{"formula": "cubic Al(110) on a hexagonal CaIn2P2(10-10) substrate", "xc": "r2SCAN+rVV10", "remark": "this method failed a lab check: work of separation", "ideal work of separation (W_sep) [J/m2]": 0.828}
{"formula": "tetragonal AgAuF4(112) on rhombohedral KLuS2(0001)", "xc": "r2SCAN+rVV10 with HSE06 band edges", "valence band offset of AgAuF4 with respect to KLuS2 [eV]": -1.49, "conduction band offset of AgAuF4 with respect to KLuS2 [eV]": -2.48}
{"formula": "Ti2RuIr", "sg": "Fm-3m", "xc": "r²SCAN", "Ti–Ir nearest-neighbor distance [Å]": 2.67, "Ti–Ru nearest-neighbor distance [Å]": 2.67}
{"formula": "BaAg3Sb2", "sg": "P-3m1", "xc": "r2SCAN+rVV10", "DOS at the Fermi level (SOC included) [per eV per atom]": 0.48}
{"formula": "cubic Cs2SnCl6(100) on tetragonal SnO(001)", "xc": "r2SCAN+rVV10 with HSE06 band edges", "valence band offset of Cs2SnCl6 with respect to SnO [eV]": -2.90, "conduction band offset of Cs2SnCl6 with respect to SnO [eV]": 0.78}
{"formula": "Mg4Te3S", "sg": "Amm2", "xc": "r2SCAN+rVV10", "mean atomic volume [Å³/atom]": 31.4}
{"formula": "Gd(OH)2I", "sg": "P21/m", "xc": "r2SCAN+rVV10", "effective density of states at the valence band edge at room temperature [per cm³]": 4.1e+19, "ΔE to next VB (same spin) [eV]": 0.04}
{"formula": "Zr2Ni2InSb", "sg": "I-42d", "case": "(112) surface plane, top layer InSb, then 2 Ni, from the bulk band edges", "xc": "r²SCAN", "E_vac − E_VBM [eV]": 4.79}